DFT results

HSE06 predicts that a random substitutional alloy of ScTa₀.₁Nb₀.₉O₄ in P2/c has a gaps to the conduction edge at other points (near k = (0.44, 0, 0.47)) of 5.25 eV, a gaps to the conduction edge at other points (near k = (0.33, 0, 0.37)) of 5.28 eV, a gaps to the conduction edge at other points (near k = (0, 0.5, 0.33)) of 5.33 eV, a gaps to the conduction edge at other points (near k = (0.49, 0.5, 0.25)) of 5.34 eV, a gaps to the conduction edge at other points (near k = (0.37, 0, 0.05)) of 5.49 eV and a gaps to the conduction edge at other points (near k = (0.49, 0.31, 0.03)) of 5.51 eV.
HSE06 predicts that a random substitutional alloy of HfS₀.₃₃₃Se₂.₆₆₇ in P2₁/m has a gaps to the conduction edge at other points (zone-boundary point k = (0.5, 0, −0.5)) of 1.11 eV and a gaps to the conduction edge at other points (zone-boundary point k = (0, 0, 0.5)) of 1.39 eV.
HSE06 gives a random substitutional alloy of Al₀.₃₇₈Ga₀.₆₂₂Sb in F4̄3m a gaps to the conduction edge at other points (near k = (0.39, 0.39, 0.39)) of 1.38 eV and a gaps to the conduction edge at other points (near k = (0.89, 0, 0)) of 1.52 eV.
HSE06 predicts that a random substitutional alloy of ZrSi₀.₁Ge₀.₉O₄ in I4₁/a has a gaps to the conduction edge at other points (near k = (0.39, 0.39, 0.89)) of 6.05 eV and a gaps to the conduction edge at other points (near k = (0, 0, 0.64)) of 6.15 eV.
HSE06 predicts that a random substitutional alloy of Al₀.₅₀₉Ga₀.₄₉₁As in F4̄3m has a gaps to the conduction edge at other points (X) of 2.07 eV and a gaps to the conduction edge at other points (L) of 2.22 eV.
HSE06 gives a random substitutional alloy of Cu₂CdSnTe₃.₆Se₀.₄ in I4̄2m a gaps to the conduction edge at other points (zone-boundary point k = (0.5, 0.5, 0)) of 0.73 eV.